## MnKHP3O10 (#2)
r²SCAN+U results
Weiss constant θ: 40 K

## Hf4MoPd3 (P4/mmm)
r²SCAN results
density of states at the Fermi energy including spin-orbit interaction: 0.85 per eV per atom